Simulation summary

According to r2SCAN, the nickel titanium telluride NiTi3Te6 (R-3) has an E_hull of 63 meV/atom, a crystal binding energy relative to isolated atoms of 3.93 eV/atom, a N(EF) of 0.44 per eV per atom, a band-structure Sommerfeld coefficient γ_band of 10.4 mJ/(mol K²), a volumetric mass density of 6.53 g/cc and a DFT+SOC formation energy of -0.697 eV/atom.
According to r2SCAN, intermetallic Pd2PtAgAu4 (P4/mmm) has an E_hull of 30 meV/atom, a crystal binding energy relative to isolated atoms of 3.88 eV/atom, a N(EF) of 0.38 per eV per atom, a band-structure Sommerfeld coefficient γ_band of 7.12 mJ/(mol K²), a volumetric mass density of 16.44 g/cc and a DFT+SOC formation energy of -0.077 eV/atom.